Simulation summary

Q: What does r2SCAN give for cubic BaSnO3(210) surface (terminated by a half layer of BaO, with SnO2 beneath)?
A: The computed surface band gap is 1.42 eV.

Q: What does r2SCAN give for monoclinic CuMg5O6(021) surface in C2/m (terminated by a half layer of O, with a half layer of Cu, a half layer of O and Mg beneath)?
A: The computed surface band gap is 1.03 eV.

Task: estimate the r2SCAN result for orthorhombic Al4SnO7(100) surface in Pmn2_1 (terminated by a half layer of SnO, with AlO beneath).
Answer: computed surface band gap 3.68 eV

Q: What does r2SCAN give for orthorhombic Ba2SiO4(100) surface (Ba-terminated, with 3 O, Si and BaO beneath)?
A: The computed surface band gap is 3.48 eV.